Simulation summary

Crystal  Symmetry  Case  Theory  Remark  Result
YMgAu2  P4/mmm  -  r²SCAN  -  mean interband ε2 from 800 to 2500 nm 32
SrYCuTe2Se  Cmcm  -  r2SCAN + spin-orbit coupling  The undoped crystal's own electrons and holes change the coefficient by 10 μV/K or more up to 10¹⁸ per cm³ at 900 K, and the second set's often at heavier doping and lower temperature too. Those values hang on the gap, and on giving electrons and holes the same relaxation time. r2SCAN usually makes a gap too narrow. HSE06 gives these bands a gap of 1.10 eV  undoped Seebeck coefficient (a, 600 K) -109 μV/K; undoped Seebeck coefficient (a, 900 K) -119 μV/K; undoped Seebeck coefficient (b, 600 K) 26 μV/K; undoped Seebeck coefficient (b, 900 K) 33 μV/K; undoped Seebeck coefficient (c, 600 K) -56 μV/K; undoped Seebeck coefficient (c, 900 K) -84 μV/K
CsCaAt3  Cmcm  I substituting for At (4-fold site), 8.33% I  HSE06  -  calculated widest gap near the Fermi level 3.693 eV; calculated gap between filled and empty levels 3.693 eV
YBiTe3  P21/m  -  r2SCAN+rVV10  -  formation energy -0.94 eV per atom